Simulation summary

PBEsol run on In3GaN4 (Pm) finished: unit cell volume = 229.9 Å³, number of atoms in the cell = 16, volume per atom = 14.37 Å³
r2SCAN+rVV10 run on Ba2CePaS6 (P21/c) finished: unit cell volume = 573.8 Å³, number of formula units Z = 2, volume per atom = 28.69 Å³
r2SCAN run on monoclinic AuIrF8 (C2) finished: unit cell volume = 300.2 Å³, number of formula units Z = 2
r2SCAN run on cubic Mg8Se7S (F-43m) finished: unit cell volume = 1652 Å³, number of formula units Z = 4